Computed values

At the PBE+U level, monoclinic MnLi2P2O8 (space group C2/c, No. 15) (remark: another spin order may be lower) shows a magnetic moment per formula unit of 3.00 μB.

At the r2SCAN+rVV10 level, rhombohedral Al2MgSe2S2 (space group R-3m, No. 166) shows a total magnetic moment of 0.00 μB per formula unit.

At the r2SCAN+rVV10 level, rhombohedral Cu6Pd12Sb (space group R-3, No. 148) shows a total spin moment per formula unit of 0.00 μB.

According to r2SCAN+rVV10, rhombohedral BiSr2Cs (space group R-3m, No. 166) has a total magnetic moment of 1.1 μB per formula unit.

According to r2SCAN, rhombohedral Mo3In2O12 (space group R3, No. 146) has a magnetic moment per formula unit of 0.00 μB.

According to WC, cubic NiDySb (space group F-43m, No. 216) (remark: other calculations of this phase find no net moment) has a magnetic moment of 4.93 μB/formula unit.

According to r2SCAN, rhombohedral MnMg3Rb4F12 (space group R-3m, No. 166) (remark: another spin order may be lower) has a total spin moment per formula unit of 5.0 μB.

According to r2SCAN+rVV10, CdAl3Sb3Te (space group R3m) has a magnetic moment per formula unit of 0.00 μB.

According to r2SCAN, rhombohedral CuNi (space group R-3m, No. 166) (remark: other calculations of this phase find no net moment) has a net magnetic moment of 0.62 μB/formula unit.

At the r2SCAN+rVV10 level, zinc-blende GaAs (space group F-43m) shows a net magnetic moment of 0.00 μB/formula unit.

According to r2SCAN+U, triclinic Fe3As3O11 (space group P1, No. 1) has a net moment of 0.00 μB/formula unit.

According to r2SCAN+rVV10, La3TiBi5 (space group P63/mcm) has a magnetic moment of 0.00 μB per formula unit.